C25H30Cl2FeN6O8 (P1) was studied in r2SCAN+rVV10, where its V_zz at the Fe nucleus equals 1.94 ×10²¹ V/m² and its EFG asymmetry parameter η at the Fe site equals 0.83.
Ti2Cr3Si (P63/mmc) was studied in r²SCAN, where its V_zz at the Ti nucleus equals -1.50 ×10²¹ V/m², its EFG asymmetry parameter η at the Ti site equals 0.00, its absolute value of eQV_zz/h at the titanium nucleus equals 8.97 MHz, its highest Ti NQR frequency equals 1.92 MHz, its V_zz at the Cr nucleus equals -2.76 ×10²¹ V/m² and its EFG asymmetry parameter η at the Cr site equals 0.99.